First-principles data

| crystal | space group | system | theory | near-Fermi-level density of states (DOS, window half-width ≈ 0.2 eV) [states/eV per atom] |
|---|---|---|---|---|
| Ga2Ni4Y2Sr | C2/m | (010)-oriented surface, film thickness 6.1 Å | GGA-PBEsol | 0.822 |